Computed values

Q: What does PBE0+SOC give for ScSF (space group P4/nmm)?
A: The cell volume is 81.99 Å³ and the number of formula units Z is 2.

Q: What does PET-OMat-S (machine-learned potential) give for PuSbTe (space group P4/nmm)?
A: The cell volume (6 atoms) is 170.4 Å³.

Task: estimate the r2SCAN+rVV10 result for Sc9Bi5O5 (space group C2/m).
Answer: cell volume 1477 Å³ and number of atoms in the cell 76

Q: What does PBEsol give for CoMn (space group P-6m2)?
A: The cell volume (2 atoms) is 20.22 Å³.

Task: estimate the BEEF-vdW result for yttrium monoaluminate (space group R-3c).
Answer: cell volume (hexagonal axes) 312.6 Å³, number of atoms in the cell 30 and volume per atom 10.42 Å³

Task: estimate the r2SCAN+D4 result for MgBaOPo (space group P63mc).
Answer: cell volume 226.3 Å³ and number of atoms in the cell 8

Task: estimate the SevenNet-l3i5 (machine-learned potential) result for AlGa2As2Sb (space group Pmn21).
Answer: cell volume (12 atoms) 308.5 Å³

Task: estimate the HSE06 result for Ti2Ta2Mo (space group P-1).
Answer: cell volume (5 atoms) 85.29 Å³

Q: What does GAM give for YAuOS (space group R-3m)?
A: The cell volume (hexagonal axes, 24 atoms) is 442.5 Å³.

Task: estimate the HSE06 result for ScRh2NiB (space group P4/mmm).
Answer: cell volume (Z = 1) 64.28 Å³

Q: What does PW91 give for In2HgAs2Br2 (space group C2)?
A: The cell volume (14 atoms) is 465.0 Å³.

Task: estimate the SevenNet-l3i5 (machine-learned potential) result for Li5H4F (space group R-3m).
Answer: cell volume (hexagonal axes) 245.4 Å³ and number of formula units Z 3